Simulation summary

compound & space group & method & remark & result \\
\hline
spinel MnCr$_{2}$S$_{4}$ & Fd$\bar{3}$m & LDA & - & magnetic moment 1.00 μB/formula unit \\
strontium palladium germanide SrPd$_{2}$Ge$_{2}$ & I4/mmm & r2SCAN+rVV10 & - & magnetic moment per formula unit 0.00 μB \\
intermetallic Ti$_{6}$Co$_{5}$Fe & Immm & r²SCAN & another spin order may be lower & M$_{tot}$ 4.51 μB per formula unit \\
scandium gallium germanide ScGaGe$_{2}$ & Cmcm & r²SCAN & - & total magnetic moment 0.00 μB/formula unit \\
intermetallic CaMn$_{2}$Co$_{5}$ & P$\bar{3}$m1 & r²SCAN & the magnetic order is undecided & magnetic moment 0.00 μB/formula unit \\
cesium manganese oxide CsMnO$_{2}$ & Fd$\bar{3}$m & PBEsol & another spin order may be lower & net magnetic moment 4.0 μB per formula unit \\
cesium osmium oxide CsOs$_{2}$O$_{6}$ & Fd$\bar{3}$m & PBEsol & - & net moment 0.00 μB/formula unit \\
L21 MnNi$_{2}$Al & - & r²SCAN & - & total magnetic moment 4.85 μB/formula unit \\